crystal; space group; functional; bulk modulus [GPa]; lab value
In3AsS2; Immm, No. 71; HSE06; 65; -
Sc6Mn2Sn; Immm; r²SCAN; 62; -
ordered ZnS0.25Se0.5Te0.25; R3m, No. 160; PBEsol; 63; -
RuIr3O8; Immm, No. 71; r²SCAN; 289; -
ordered Zr0.25Ti0.75O2; Cmmm, No. 65; r²SCAN+U; 227; -
ScMgPd6; P4/mmm, No. 123; r²SCAN; 150; -
TaTi5C3; R3, No. 146; PET-MAD-S 1.6 (machine-learned potential); 157; -
Ti8ZnBi2; C2/m, No. 12; r²SCAN; 98; -
Zr2TiCu3; P63/mmc, No. 194; r²SCAN; 126; -
Ti2Ge; I4/mcm, No. 140; r²SCAN; 139; -
LaPd8P2; C2/m, No. 12; r²SCAN; 150; -
Ca3Fe3N5; P-1, No. 2; r²SCAN; 110; -
β-GaN; -; r²SCAN; 197; GaN (wurtzite, P63mc): bulk modulus 210 GPa (300 K, adiabatic, from the measured elastic constants)
KIrF6; R-3, No. 148; r²SCAN; 20; -
HfTi2TaN4; P4/mmm, No. 123; r²SCAN; 304; -
ordered CdSe0.125Te0.875; P-42m, No. 111; PET-MAD-S 1.6 (machine-learned potential); 39; -
Bi2Mo3O12; P21/c, No. 14; r²SCAN+rVV10; 65; -
Au3F8; P21/c; r²SCAN+rVV10; 33; -
Sr2CuO2Br; R-3m, No. 166; PET-OMAD-S (machine-learned potential); 53; -
Sr3Fe2CuO8; Pmmm; CHGNet 0.3.0 (machine-learned potential); 107; -
KSr3Ti2Ta2O12; P4/mmm; r²SCAN; 193; -
K2HfTeO6; Fm-3m; r²SCAN; 175; -
Y2Zn17; R-3m, No. 166; PBEsol; 97; -
Sc5In6; Immm, No. 71; r²SCAN; 63; -